First-principles data

a-Hf–Si–N–O (18.2 at.% Hf, 18.2 at.% Si, 18.2 at.% N and 45.5 at.% O), substitutional Ta on the Hf site (Ta_Hf), site average, Fermi energy at the valence-band edge, relative to body-centred cubic tantalum and hexagonal close-packed hafnium; r²SCAN (remark: the same calculation in HSE06 failed its lab check in oxides; a learned potential made the glass); E_form for charge state +1 0.26 eV; E_form for charge state 0 3.02 eV; E_form for charge state -1 6.09 eV
La6SnBi (P4/mmm, tetragonal); r²SCAN; bulk elastic modulus 45 GPa
Ba2Pt4AuGa3 (P-4m2, tetragonal); r²SCAN; bulk elastic modulus 99 GPa
CdAl4As4S (P1, triclinic); r²SCAN; calculated Eg 2.15 eV
CdAsP (I212121, orthorhombic), 600 K; r²SCAN; 100 × F_cubic/F_harmonic at classical thermal displacements 24; Γ_4ph as a percentage of Γ_total for heat-carrying phonons 14; percentage of lattice thermal conductivity from wave-like tunnelling 6
BiMn2Se4 (Cmcm, orthorhombic); r²SCAN; Drude plasma frequency 2.39 eV; root mean square (RMS) electron velocity on the Fermi surface 4.12 ×10⁵ m/s; interconnect figure of merit ρλ 38.7 ×10⁻¹⁶ Ω m²; ħω_p,min 1.90 eV; maximum Drude plasma frequency 2.82 eV; ρ × λ (best axis) 28.5 ×10⁻¹⁶ Ω m²
HT-TbTiGe; r²SCAN; interband ε2 at 0.5 eV 25; interband ε2 at 0.75 eV 22; interband ε2 at 1 eV 20; interband ε2 at 1.25 eV 15; interband ε2 at 1.5 eV 18; interband ε2 at 2 eV 19
BaY4Si5O17 (P21/m, monoclinic); r²SCAN; slope of Eg versus pressure 43.4 meV/GPa; calculated band gap volume deformation potential -5.00 eV; calculated change in the smallest direct energy gap per unit volumetric strain -4.69 eV; K 115 GPa
Sc2WB6 (P63/mmc, hexagonal), (30-34)-oriented surface; r²SCAN; specific surface energy 3.02 J m-2
Pt4GeTe5 (R-3m); GGA-PBEsol (remark: without LO-TO splitting); highest-frequency Γ mode without LO–TO splitting 147 1/cm
FeSn2(CN)6 (P-3, trigonal); r2SCAN+rVV10 (remark: without LO-TO splitting); highest-frequency Γ mode without LO–TO splitting 2187 1/cm
orthorhombic strontium bismuth tantalum oxide (Cmc21, orthorhombic), 300 K; r²SCAN; κph ∥ a 0.88 W m⁻¹ K⁻¹; b-axis lattice thermal conductivity 2.1 W m⁻¹ K⁻¹; c-axis phonon thermal conductivity kph 2.1 W m⁻¹ K⁻¹